DFT results

Crystal  Space group  Case  Theory  Remark  Result
AlP(110)/CuAlSe2(110) heterojunction  -  -  r²SCAN+rVV10  -  valence band step from CuAlSe2 to AlP -0.74 eV
LaBr3(10-10)/InP(110) heterojunction  -  -  r²SCAN+rVV10 with HSE06 band edges  -  valence band step from InP to LaBr3 -2.00 eV; conduction band step from InP to LaBr3 1.02 eV
Bi4CuTe7  P-3m1  -  r²SCAN+rVV10  -  imaginary part of the interband dielectric function at 3 eV 25; imaginary part of the interband dielectric function at 5 eV 3.4
hexagonal HfB2  -  -  HSE06+D3  -  C33 510 GPa; C44 306 GPa; C66 310 GPa
SrBiS2F  P4/nmm  -  r²SCAN+rVV10  -  energy above the ground-state hull 0.0 meV per atom; crystal binding energy relative to isolated atoms 4.33 eV atom⁻¹; mass density 5.58 g/cm^3; E_form (SOC) -1.969 eV atom⁻¹
Pd4Au4Ge  I4/mmm  -  HSE12s  -  frequency of the lowest Γ-point optical mode (negative values denote imaginary frequencies) 59.05 cm-1
GaSb(100)/Rh2S3(100) heterojunction  -  -  r²SCAN+rVV10 with HSE06 band edges  -  valence band step from Rh2S3 to GaSb 0.54 eV; conduction band step from Rh2S3 to GaSb 0.01 eV
strontium aluminum uranium sulfide (Sr2AlUS6)  No. 14  -  r2SCAN meta-GGA  -  mean atoms-in-molecules (AIM) basin volume for Sr 18.9 Å3; mean atoms-in-molecules (AIM) basin volume for Al 4.8 Å3; mean atoms-in-molecules (AIM) basin volume for U 18.1 Å3; mean atoms-in-molecules (AIM) basin volume for S 28.6 Å3
tantalum boride (Ta3B4)  No. 71  evaluated at temperature T = 600 K  r2SCAN meta-GGA  -  median free path ℓ of the phonons that carry heat 50 nm; median v_g (heat carriers) 3.1 km/s; median relaxation time of heat-carrying phonons 17 ps
amorphous Si55C35H10 at 2.130 g/cm³  -  -  r²SCAN+rVV10  a learned potential made the glass  Young's modulus 122.299 GPa; mean bond length ⟨d⟩ 2.003 Å; formation energy per atom 0.263 eV atom⁻¹; mean normal stress (positive in compression) -3.929 GPa
zirconium zinc carbide (Zr4ZnC2)  No. 63  -  r2SCAN meta-GGA  -  perceptual lightness L* 70; redness (a*) -1; CIELAB b* 2; CIE 1976 a,b chroma 2
B3 BeTe  -  Cu_{i}, under the most favorable growth conditions for the defect  r²SCAN with HSE06 band edges  further charges may be stable  defect formation energy with E_F halfway between the VBM and CBM 2.01 eV